Calculations on orthorhombic Rb2PdSb2 (space group Cmcm) with r2SCAN+rVV10 yield a Rb 4p orbital occupancy per atom of 6.0, an occupied Rb 4p band center relative to the valence band maximum of -11.84 eV, a Pd 4d orbital occupancy per atom of 9.4, an occupied Pd 4d band center relative to the valence band maximum of -2.14 eV, a Sb 5s orbital occupancy per atom of 1.7 and an occupied Sb 5s band center relative to the valence band maximum of -8.57 eV.